Computed values

Cd3BeTe4 (space group I-42m) | r2SCAN + SOC | valence-band spin-orbit splitting ΔSO: 0.85 eV | spin splitting of the valence band: 0.00 meV | spin-splitting energy ΔE (CB): 0.00 meV